Computed values

At the DFT-PBEsol level, Ag2Cd2InGa (Pm) ((001)-plane biaxial strain: +3.6%, cell clamped out of plane) shows a density of states within about 0.2 eV of the Fermi level of 0.321 states/eV per atom, an energy relative to the unstrained cell of 19.99 meV/atom and a mean in-plane stress, positive in tension of 4.112 GPa. According to r2SCAN+rVV10, Y6VBi2 (P-62m) has a resistivity times mean free path along worst axis of 81.5 ×10⁻¹⁶ Ω m² and a spin polarisation of current of -37 %. According to r2SCAN+rVV10, MgAl2O4 (110) [Fd-3m] covered by CuAu3 (110) [Pm-3m] (remark: this method failed a lab check: work of separation) has a work of separation of 1.28 J/m². According to DFT (r2SCAN), Sc2ZrFe4Ge4 (Immm) has a states at the Fermi level per eV per atom of its element (Sc 3d) of 0.51, a states at the Fermi level per eV per atom of its element (Zr 4d) of 0.55, a states at the Fermi level per eV per atom of its element (Fe 3d) of 0.72, a states at the Fermi level per eV per atom of its element (Ge 4s) of 0.008 and a states at the Fermi level per eV per atom of its element (Ge 4p) of 0.10. At the r2SCAN+rVV10 level, BiScS3 (P2_1/m) shows an elastic constant (C46) of 1.0 GPa. At the HSE06 + SOC level, electrons in SiOF2 (Pnna) shows a Seebeck coefficient at 300 K (doping 1e+18 per cm³) of -431 μV/K, a Seebeck coefficient at 300 K (doping 1e+19 per cm³) of -236 μV/K and a Seebeck coefficient at 300 K (doping 1e+20 per cm³) of -79 μV/K. At the HSE12s level, RuCu3Al4 (P4/mmm) shows a bulk modulus of 141 GPa. At the DFT (LDA) level, Ga2TeS4 (C2/m) shows a calculated band gap of 1.00 eV.